{"compound": "In5Cu2Ba", "space_group": "Immm, No. 71", "method": "DFT-r2SCAN", "ΔE_hull [meV per atom]": 38, "cohesive energy (E_coh) [eV/atom]": 3.03, "density of states at the Fermi level [per eV per atom]": 0.32, "bare linear specific-heat coefficient γb [mJ/(mol K²)]": 6.08, "crystallographic density Dx [g/cc]": 7.34}
{"compound": "NaCuSe", "space_group": "P4/nmm", "method": "DFT-r2SCAN", "vib. entropy (50 K) [J/(mol K)]": 20.1, "vib. entropy (100 K) [J/(mol K)]": 50.7, "vib. entropy (200 K) [J/(mol K)]": 95.1, "vib. entropy (298 K) [J/(mol K)]": 123.3, "vib. entropy (600 K) [J/(mol K)]": 174.9, "vib. entropy (1000 K) [J/(mol K)]": 212.7}
{"compound": "Y6GeC2Se3", "space_group": "C2/m, No. 12", "method": "DFT-r2SCAN", "ΔE_hull [meV per atom]": 51, "cohesive energy (E_coh) [eV/atom]": 5.72, "density of states at the Fermi level [per eV per atom]": 0.09, "bare linear specific-heat coefficient γb [mJ/(mol K²)]": 2.6, "crystallographic density Dx [g/cc]": 5.49}
{"compound": "La2Pt4InGa3", "space_group": "P-4m2", "method": "DFT-r2SCAN", "ΔE_hull [meV per atom]": 13, "cohesive energy (E_coh) [eV/atom]": 5.18, "density of states at the Fermi level [per eV per atom]": 0.70, "bare linear specific-heat coefficient γb [mJ/(mol K²)]": 16.5, "crystallographic density Dx [g/cc]": 11.31, "formation energy with SOC [eV/atom]": -1.008}
{"compound": "IrMgAc2O6", "space_group": "P2_1/c, No. 14", "method": "DFT-r2SCAN", "ΔE_hull [meV per atom]": 0.0, "cohesive energy (E_coh) [eV/atom]": 6.07, "density of states at the Fermi level [per eV per atom]": 0.12, "bare linear specific-heat coefficient γb [mJ/(mol K²)]": 2.9, "crystallographic density Dx [g/cc]": 9.87, "formation energy with SOC [eV/atom]": -2.783}
{"compound": "half-Heusler PtTiGe", "space_group": "F-43m, No. 216", "method": "r2SCAN, harmonic", "upper edge divided by lower edge of the lowest-frequency gap in the r2SCAN phonon spectrum (set to 1 without a gap)": 1.06, "r2SCAN ZPE [meV per atom]": 35.4, "DFT (r2SCAN) vibrational entropy at T = 298 K [J/(mol K)]": 90.9}
{"compound": "Zn3Zr2Li", "space_group": "P4_332, No. 212", "method": "r2SCAN, harmonic", "upper edge divided by lower edge of the lowest-frequency gap in the r2SCAN phonon spectrum (set to 1 without a gap)": 1.85, "r2SCAN ZPE [meV per atom]": 34.1, "DFT (r2SCAN) vibrational entropy at T = 298 K [J/(mol K)]": 193.2}
{"compound": "Ba3Te2O9", "space_group": "P63/mmc", "system": "element: O", "method": "r2SCAN+rVV10, harmonic", "upper edge divided by lower edge of the lowest-frequency gap in the r2SCAN phonon spectrum (set to 1 without a gap)": 1.04, "r2SCAN ZPE [meV per atom]": 60.7, "DFT (r2SCAN) vibrational entropy at T = 298 K [J/(mol K)]": 332, "average vibrational frequency of O (r2SCAN) [cm-1]": 419, "oxygen mean force constant ⟨F⟩ calculated with r2SCAN [N/m]": 204, "r2SCAN rms vibrational amplitude of O per Cartesian direction at 0 K [Å]": 0.0592}
{"compound": "NiVO4", "space_group": "P2/c", "system": "at 6 GPa", "method": "PBEsol+DMFT", "linear specific heat coefficient γ [mJ/(mol K²)]": 31.842}
{"compound": "AuKTe", "space_group": "P6_3/mmc, No. 194", "method": "r2SCAN+rVV10", "ΔE_hull [meV per atom]": 0.0, "cohesive energy (E_coh) [eV/atom]": 3.14, "density of states at the Fermi level [per eV per atom]": 0.019, "bare linear specific-heat coefficient γb [mJ/(mol K²)]": 0.15, "crystallographic density Dx [g/cc]": 6.63, "formation energy with SOC [eV/atom]": -0.716}
{"compound": "Mn2Ba4O7", "space_group": "Cmce, No. 64", "method": "r2SCAN+U", "heat capacity Cv at 50 K [J/(mol K)]": 62, "heat capacity Cv at 100 K [J/(mol K)]": 144, "heat capacity Cv at 200 K [J/(mol K)]": 238, "heat capacity Cv at 298 K [J/(mol K)]": 277, "heat capacity Cv at 600 K [J/(mol K)]": 311, "heat capacity Cv at 1000 K [J/(mol K)]": 320}
{"compound": "Zn15Au2Ba2", "space_group": "R-3m, No. 166", "method": "DFT-r2SCAN", "ΔE_hull [meV per atom]": 101, "cohesive energy (E_coh) [eV/atom]": 1.94, "density of states at the Fermi level [per eV per atom]": 0.40, "bare linear specific-heat coefficient γb [mJ/(mol K²)]": 17.9, "crystallographic density Dx [g/cc]": 8.11, "formation energy with SOC [eV/atom]": -0.208}
{"compound": "Fe5Zr2B4", "space_group": "Fmmm, No. 69", "method": "DFT-r2SCAN", "ΔE_hull [meV per atom]": 248, "cohesive energy (E_coh) [eV/atom]": 5.74, "density of states at the Fermi level [per eV per atom]": 0.44, "bare linear specific-heat coefficient γb [mJ/(mol K²)]": 11.4, "crystallographic density Dx [g/cc]": 6.92}
{"compound": "Ca2HfTiO6", "space_group": "P21/c", "method": "r2SCAN, harmonic", "upper edge divided by lower edge of the lowest-frequency gap in the r2SCAN phonon spectrum (set to 1 without a gap)": 1.33, "r2SCAN ZPE [meV per atom]": 62.3, "DFT (r2SCAN) vibrational entropy at T = 298 K [J/(mol K)]": 198}
{"compound": "WCuAl2", "space_group": "P4/mmm", "method": "DFT-r2SCAN", "lowest zone-centre optic mode frequency (negative when imaginary) [cm-1]": 141.6, "isotropically averaged linear thermal expansion coefficient (TEC) at room temperature [ppm/K]": 9.741, "Grüneisen coefficient at a temperature of 300 K": 1.878, "isobaric heat capacity at room temperature [J/(mol K)]": 92.68, "entropy (298.15 K) [J/(mol K)]": 118.28}
{"compound": "Tl3PbU3Se8", "space_group": "R-3m", "method": "r2SCAN+rVV10", "ΔE_hull [meV per atom]": 29, "cohesive energy (E_coh) [eV/atom]": 4.43, "density of states at the Fermi level [per eV per atom]": 0.30, "bare linear specific-heat coefficient γb [mJ/(mol K²)]": 10.6, "crystallographic density Dx [g/cc]": 7.69, "formation energy with SOC [eV/atom]": -1.064}
{"compound": "PtAl alloyed with Sn at 1 of 12 Al positions", "method": "DFT-r2SCAN", "ΔV/V on formation from the elements [%]": -7.71, "heat of formation [eV/atom]": -1.04, "energy relative to competing phases [eV/atom]": 0.035}
{"compound": "Bi4Au2Ni", "space_group": "R-3m, No. 166", "method": "r2SCAN+rVV10", "ΔE_hull [meV per atom]": 52, "cohesive energy (E_coh) [eV/atom]": 3.20, "density of states at the Fermi level [per eV per atom]": 0.52, "bare linear specific-heat coefficient γb [mJ/(mol K²)]": 8.54, "crystallographic density Dx [g/cc]": 12.35, "formation energy with SOC [eV/atom]": 0.071}
{"compound": "CuMnLaC", "space_group": "P4/nmm, No. 129", "method": "DFT-r2SCAN", "ΔE_hull [meV per atom]": 148, "cohesive energy (E_coh) [eV/atom]": 4.77, "density of states at the Fermi level [per eV per atom]": 0.31, "bare linear specific-heat coefficient γb [mJ/(mol K²)]": 2.92, "crystallographic density Dx [g/cc]": 7.11}
{"compound": "CuNiRh4", "space_group": "P3m1, No. 156", "method": "PBEsol+DMFT", "linear specific heat coefficient γ [mJ/(mol K²)]": 44.130}
{"compound": "AuCuBa2O4", "space_group": "P4/mmm, No. 123", "method": "PBEsol+DMFT", "remark": "doubtful: the run may have ended in a false, metastable or unconverged electronic or spin state", "linear specific heat coefficient γ [mJ/(mol K²)]": 24.000}
{"compound": "Ga3PtY3Ge2", "space_group": "P-62m, No. 189", "method": "DFT-r2SCAN", "ΔE_hull [meV per atom]": 12, "cohesive energy (E_coh) [eV/atom]": 4.72, "density of states at the Fermi level [per eV per atom]": 0.38, "bare linear specific-heat coefficient γb [mJ/(mol K²)]": 8.01, "crystallographic density Dx [g/cc]": 7.59, "formation energy with SOC [eV/atom]": -0.904}
{"compound": "a-Si:H (90 at.% Si and 10 at.% H, 2.313 g/cc)", "method": "r2SCAN+rVV10", "remark": "a learned potential made the glass", "vibrational entropy at 300 K [k_B per atom]": 2.32, "vibrational zero-point energy [meV per atom]": 73.4}
{"compound": "Ru5Ta2SiB2", "space_group": "P4/mbm, No. 127", "method": "DFT-r2SCAN", "ΔE_hull [meV per atom]": 0.0, "cohesive energy (E_coh) [eV/atom]": 7.13, "density of states at the Fermi level [per eV per atom]": 0.29, "bare linear specific-heat coefficient γb [mJ/(mol K²)]": 6.9, "crystallographic density Dx [g/cc]": 12.21, "formation energy with SOC [eV/atom]": -0.681}